DFT results

r2SCAN+rVV10 run on monoclinic RhLa4Te3 (P2/c, No. 13) finished: number of 5s electrons per tellurium atom in filled states = 1.6, Te 5s-band center vs. EF (occupied states) = -11.84 eV, number of 5p electrons per tellurium atom in filled states = 4.4, Te 5p-band center vs. EF (occupied states) = -3.58 eV
r2SCAN+rVV10 with HSE06 band edges run on R-3c Ba3W2O9(11-23) on F-43m SiC(110) finished: band offset VBM(film) − VBM(substrate) = -2.88 eV, band offset CBM(film) − CBM(substrate) = -0.18 eV